r2SCAN50+SOC predicts that Ba4SSe3 (R-3m) has a cell volume (hexagonal axes, 24 atoms) of 849.2 Å³.

r²SCAN gives TlPd3Na2 (R-3m) a cell volume (hexagonal axes, 18 atoms) of 352.4 Å³.